First-principles data

1. disodium thiosulfate (P2₁/c): DFT (r2SCAN) √⟨u²⟩ per Cartesian component for Na at 298 K 0.145 Å, √⟨u²⟩ per Cartesian component for S at 298 K 0.121 Å, √⟨u²⟩ per Cartesian component for O at 298 K 0.138 Å
2. YCu2ScTe4 (P2/m): r2SCAN+rVV10 √⟨u²⟩ per Cartesian component for Y at 298 K 0.104 Å, √⟨u²⟩ per Cartesian component for Cu at 298 K 0.127 Å, √⟨u²⟩ per Cartesian component for Sc at 298 K 0.114 Å, √⟨u²⟩ per Cartesian component for Te at 298 K 0.105 Å
3. SiPN3 (Cc): DFT (r2SCAN) √⟨u²⟩ per Cartesian component for Si at 298 K 0.053 Å, √⟨u²⟩ per Cartesian component for P at 298 K 0.051 Å, √⟨u²⟩ per Cartesian component for N at 298 K 0.067 Å
4. double perovskite Sr₂ScTaO₆ (P2₁/c): DFT (r2SCAN) √⟨u²⟩ per Cartesian component for Sr at 298 K 0.086 Å, √⟨u²⟩ per Cartesian component for Sc at 298 K 0.061 Å, √⟨u²⟩ per Cartesian component for Ta at 298 K 0.054 Å, √⟨u²⟩ per Cartesian component for O at 298 K 0.089 Å
5. Ge2 Th3 (P4/mbm): DFT (r2SCAN) √⟨u²⟩ per Cartesian component for Th at 298 K 0.080 Å, √⟨u²⟩ per Cartesian component for Ge at 298 K 0.082 Å
6. antiperovskite Y₃SnC: DFT (r2SCAN) √⟨u²⟩ per Cartesian component for Y at 298 K 0.082 Å, √⟨u²⟩ per Cartesian component for Sn at 298 K 0.085 Å, √⟨u²⟩ per Cartesian component for C at 298 K 0.073 Å
7. CaCr2Al20 (Fd-3m): DFT (r2SCAN) √⟨u²⟩ per Cartesian component for Ca at 298 K 0.083 Å, √⟨u²⟩ per Cartesian component for Cr at 298 K 0.067 Å, √⟨u²⟩ per Cartesian component for Al at 298 K 0.092 Å
8. namansilite (NaMnSi₂O₆): r2SCAN+U √⟨u²⟩ per Cartesian component for Na at 298 K 0.105 Å, √⟨u²⟩ per Cartesian component for Mn at 298 K 0.062 Å, √⟨u²⟩ per Cartesian component for Si at 298 K 0.061 Å, √⟨u²⟩ per Cartesian component for O at 298 K 0.080 Å
9. K1 Li1 O5 Si2 (P2₁): DFT (r2SCAN) √⟨u²⟩ per Cartesian component for K at 298 K 0.148 Å, √⟨u²⟩ per Cartesian component for Li at 298 K 0.109 Å, √⟨u²⟩ per Cartesian component for Si at 298 K 0.081 Å, √⟨u²⟩ per Cartesian component for O at 298 K 0.106 Å
10. Cu1 F4 Pd1 (P2₁/c): r2SCAN+rVV10 √⟨u²⟩ per Cartesian component for Cu at 298 K 0.113 Å, √⟨u²⟩ per Cartesian component for Pd at 298 K 0.099 Å, √⟨u²⟩ per Cartesian component for F at 298 K 0.131 Å
11. Ba1 Pt2 S4 (P2₁/m): DFT (r2SCAN) √⟨u²⟩ per Cartesian component for Ba at 298 K 0.123 Å, √⟨u²⟩ per Cartesian component for Pt at 298 K 0.085 Å, √⟨u²⟩ per Cartesian component for S at 298 K 0.099 Å
12. chalcopyrite GaAlN₂: DFT (r2SCAN) √⟨u²⟩ per Cartesian component for Ga at 298 K 0.057 Å, √⟨u²⟩ per Cartesian component for Al at 298 K 0.057 Å, √⟨u²⟩ per Cartesian component for N at 298 K 0.060 Å
13. Ca3Ag2Al7 (R-3m): DFT (r2SCAN) √⟨u²⟩ per Cartesian component for Ca at 298 K 0.094 Å, √⟨u²⟩ per Cartesian component for Ag at 298 K 0.102 Å, √⟨u²⟩ per Cartesian component for Al at 298 K 0.091 Å
14. FeTh2S5 (C2/c): DFT (r2SCAN) √⟨u²⟩ per Cartesian component for Fe at 298 K 0.106 Å, √⟨u²⟩ per Cartesian component for Th at 298 K 0.082 Å, √⟨u²⟩ per Cartesian component for S at 298 K 0.090 Å
15. As1 F1 O4 Zr1 (C2/m): DFT (r2SCAN) √⟨u²⟩ per Cartesian component for Zr at 298 K 0.065 Å, √⟨u²⟩ per Cartesian component for As at 298 K 0.063 Å, √⟨u²⟩ per Cartesian component for O at 298 K 0.096 Å, √⟨u²⟩ per Cartesian component for F at 298 K 0.106 Å
16. 1T-ZrTe2 (P-3m1): r2SCAN+rVV10 √⟨u²⟩ per Cartesian component for Zr at 298 K 0.097 Å, √⟨u²⟩ per Cartesian component for Te at 298 K 0.090 Å
17. Ba3 Fe2 O9 W1 (P6₃mc): r2SCAN+U √⟨u²⟩ per Cartesian component for Ba at 298 K 0.082 Å, √⟨u²⟩ per Cartesian component for Fe at 298 K 0.069 Å, √⟨u²⟩ per Cartesian component for W at 298 K 0.061 Å, √⟨u²⟩ per Cartesian component for O at 298 K 0.090 Å
18. B1 H1 O9 P2 Rb1 Sc1 (P-1): DFT (r2SCAN) √⟨u²⟩ per Cartesian component for Rb at 298 K 0.118 Å, √⟨u²⟩ per Cartesian component for Sc at 298 K 0.076 Å, √⟨u²⟩ per Cartesian component for H at 298 K 0.209 Å, √⟨u²⟩ per Cartesian component for B at 298 K 0.083 Å, √⟨u²⟩ per Cartesian component for P at 298 K 0.073 Å, √⟨u²⟩ per Cartesian component for O at 298 K 0.099 Å
19. w-boron nitride (P6₃mc): DFT (r2SCAN) √⟨u²⟩ per Cartesian component for B at 298 K 0.048 Å, √⟨u²⟩ per Cartesian component for N at 298 K 0.044 Å
20. Ba1 O9 Si3 Sr2 (P-1): DFT (r2SCAN) √⟨u²⟩ per Cartesian component for Ba at 298 K 0.108 Å, √⟨u²⟩ per Cartesian component for Sr at 298 K 0.089 Å, √⟨u²⟩ per Cartesian component for Si at 298 K 0.077 Å, √⟨u²⟩ per Cartesian component for O at 298 K 0.098 Å
21. As1 Cd1 Ge1 P1 (Cc): DFT (r2SCAN) √⟨u²⟩ per Cartesian component for Cd at 298 K 0.121 Å, √⟨u²⟩ per Cartesian component for Ge at 298 K 0.092 Å, √⟨u²⟩ per Cartesian component for As at 298 K 0.097 Å, √⟨u²⟩ per Cartesian component for P at 298 K 0.096 Å
22. LuBiO4 (C2/c): DFT (r2SCAN) √⟨u²⟩ per Cartesian component for Lu at 298 K 0.067 Å, √⟨u²⟩ per Cartesian component for Bi at 298 K 0.065 Å, √⟨u²⟩ per Cartesian component for O at 298 K 0.084 Å
23. CaLa2S2F4 (I4/mmm): DFT (r2SCAN) √⟨u²⟩ per Cartesian component for Ca at 298 K 0.083 Å, √⟨u²⟩ per Cartesian component for La at 298 K 0.073 Å, √⟨u²⟩ per Cartesian component for S at 298 K 0.081 Å, √⟨u²⟩ per Cartesian component for F at 298 K 0.100 Å
24. Nd1 Rb1 Te2 (R-3m): r2SCAN+rVV10 √⟨u²⟩ per Cartesian component for Rb at 298 K 0.141 Å, √⟨u²⟩ per Cartesian component for Nd at 298 K 0.109 Å, √⟨u²⟩ per Cartesian component for Te at 298 K 0.111 Å
25. Zr5AlSb3 (P63/mcm): DFT (r2SCAN) √⟨u²⟩ per Cartesian component for Zr at 298 K 0.069 Å, √⟨u²⟩ per Cartesian component for Al at 298 K 0.074 Å, √⟨u²⟩ per Cartesian component for Sb at 298 K 0.070 Å
26. Li12 Na3 O16 Rb1 Si4 (I4/m): DFT (r2SCAN) √⟨u²⟩ per Cartesian component for Rb at 298 K 0.106 Å, √⟨u²⟩ per Cartesian component for Na at 298 K 0.122 Å, √⟨u²⟩ per Cartesian component for Li at 298 K 0.107 Å, √⟨u²⟩ per Cartesian component for Si at 298 K 0.070 Å, √⟨u²⟩ per Cartesian component for O at 298 K 0.090 Å
27. Cs1 Hg1 Li1 S2 (Cmme): r2SCAN+rVV10 √⟨u²⟩ per Cartesian component for Cs at 298 K 0.162 Å, √⟨u²⟩ per Cartesian component for Li at 298 K 0.152 Å, √⟨u²⟩ per Cartesian component for Hg at 298 K 0.137 Å, √⟨u²⟩ per Cartesian component for S at 298 K 0.141 Å
28. Ba6 N6 O1 Ru2 (R-3): DFT (r2SCAN) √⟨u²⟩ per Cartesian component for Ba at 298 K 0.109 Å, √⟨u²⟩ per Cartesian component for Ru at 298 K 0.086 Å, √⟨u²⟩ per Cartesian component for O at 298 K 0.106 Å, √⟨u²⟩ per Cartesian component for N at 298 K 0.117 Å
29. Sr4CrTaO8 (Cmmm): r2SCAN+U √⟨u²⟩ per Cartesian component for Sr at 298 K 0.081 Å, √⟨u²⟩ per Cartesian component for Cr at 298 K 0.055 Å, √⟨u²⟩ per Cartesian component for Ta at 298 K 0.053 Å, √⟨u²⟩ per Cartesian component for O at 298 K 0.089 Å
30. CaBi2O6 (P-31m): DFT (r2SCAN) √⟨u²⟩ per Cartesian component for Ca at 298 K 0.088 Å, √⟨u²⟩ per Cartesian component for Bi at 298 K 0.075 Å, √⟨u²⟩ per Cartesian component for O at 298 K 0.094 Å
31. Ba4 Hf1 S6 (R-3c): r2SCAN+rVV10 √⟨u²⟩ per Cartesian component for Ba at 298 K 0.102 Å, √⟨u²⟩ per Cartesian component for Hf at 298 K 0.083 Å, √⟨u²⟩ per Cartesian component for S at 298 K 0.098 Å
32. Cs2 F6 K1 V1 (R-3m): r2SCAN+U √⟨u²⟩ per Cartesian component for Cs at 298 K 0.135 Å, √⟨u²⟩ per Cartesian component for K at 298 K 0.110 Å, √⟨u²⟩ per Cartesian component for V at 298 K 0.093 Å, √⟨u²⟩ per Cartesian component for F at 298 K 0.150 Å